First-principles data

Compound, Symmetry, Theory, Result
AlAu11Ba, C2/m, r²SCAN, field gradient Vzz (Ba) -2.15 ×10²¹ V/m²; field gradient's asymmetry (Ba) 0.47; quadrupole coupling size (Ba) 12.3 MHz; highest NQR line (Ba) 6.37 MHz; field gradient Vzz (Al) -2.98 ×10²¹ V/m²; field gradient's asymmetry (Al) 0.12
BiCaLa2O6, R3, r²SCAN, field gradient Vzz (Ca) 1.37 ×10²¹ V/m²; field gradient's asymmetry (Ca) 0.00; quadrupole coupling size (Ca) 1.35 MHz; highest NQR line (Ca) 0.290 MHz; field gradient Vzz (Bi) -3.15 ×10²¹ V/m²; field gradient's asymmetry (Bi) 0.00
IrNi9Ta2, P-1, r²SCAN, field gradient Vzz (Ta) 3.55 ×10²¹ V/m²; quadrupole coupling size (Ta) 272 MHz; highest NQR line (Ta) 53.6 MHz
CaSiZn, P6_3/mmc, r²SCAN, field gradient Vzz (Ca) -0.15 ×10²¹ V/m²; field gradient's asymmetry (Ca) 0.00; quadrupole coupling size (Ca) 0.153 MHz; highest NQR line (Ca) 0.033 MHz; field gradient Vzz (Zn) 12.0 ×10²¹ V/m²; field gradient's asymmetry (Zn) 0.00